r²SCAN+U and HSE06 run on TaVO4 (No. 65) finished: ε_∞ = 5.09, ionic dielectric constant = 56.4, n = 2.26, birefringence Δn = 0.303, reflectance in the transparent region below the gap = 0.149, electronic polarizability = 9.19 Å³ per formula unit
hybrid DFT (HSE06) run on FeSi-type osmium monosilicide (No. 198) finished: calculated direct gap E_g^dir = 1.19 eV, calculated band gap with SOC = 0.77 eV; vs experiment: band gap 0.34 eV (cubic), band gap 0.34 eV (direct)
r²SCAN+rVV10 run on film of CaCO3(10-14) on FeSi2(010) finished: work of separation W_sep = 0.572 J m-2, shortest nearest-neighbor distance across the interface = 2.09 angstrom, dipole potential step across the interface = -0.756 eV
DFT (PBEsol) run on Fe3MnPtNi7 (No. 47) (remark: without LO-TO splitting) finished: highest phonon wavenumber at q = 0 (without LO–TO splitting) = 281 cm^-1